DFT results

Mo(110) in contact with In$_2$O$_3$(0001) (corundum structure) was studied in r2SCAN+rVV10 (remark: this method failed a lab check: a work of adhesion's change between two substrates), where its work of separation equals 1.89 J/m², its work of adhesion (at most twice the metal's surface energy) equals 1.89 J/m² and its contact angle equals 116 degrees.

Within DFT-r2SCAN, RhPd6Pt (P4/mmm) is found to have a unscreened plasma energy of free electrons of 6.06 eV, a least unscreened plasma energy over polarisations of 5.69 eV, a lowest plasmon of 7.85 eV, a plasmonic quality −ε1/ε2 at 633 nm of 0.91, a sunlight absorbed by an opaque piece of 23 % and a daylight through a 10 nm film of 19 %.